Q: What does GGA-PBEsol give for Fe$_{2}$Pt$_{2}$Ga (C2/m, No. 12)?
A: The cell volume V (10 atoms) is 134.4 Å³.

Task: estimate the r²SCAN result for Li$_{2}$B$_{6}$O$_{9}$F$_{2}$ (Cc, No. 9).
Answer: unit-cell volume 782.0 Å³, number of formula units Z 4 and volume per atom 10.29 Å³

Q: What does BEEF-vdW give for Ga$_{3}$AlSbAs$_{3}$ (P3m1, No. 156)?
A: The volume of the unit cell is 204.7 Å³ and the number of atoms in the cell is 8.

Task: estimate the GGA-PBEsol result for NbCo$_{6}$Ge$_{6}$ (P6/mmm, No. 191).
Answer: conventional cell volume (13 atoms) 162.8 Å³ and volume per atom 12.52 Å³

Q: What does PET-OMAD-S (machine-learned potential) give for Mg2ZnSe2S (Cmc21)?
A: The cell volume is 567.2 Å³ and the number of atoms in the cell is 24.

Q: What does MACE-MPA-0 (machine-learned potential) give for lanthana (R$\bar{3}$c, No. 167)?
A: The volume of the conventional unit cell (hexagonal axes, Z = 6) is 535.2 Å³.

Q: What does r²SCAN give for TcRhSi2 (Fm-3m)?
A: The unit cell volume (Z = 4) is 202.4 Å³ and the volume per atom is 12.65 Å³.

Q: What does r²SCAN give for GdAg$_{15}$Al$_{7}$[BO$_{3}$(OH)](BO$_{4}$)$_{7}$ (P1, No. 1)?
A: The volume of the conventional unit cell is 698.2 Å³ and the number of formula units Z is 1.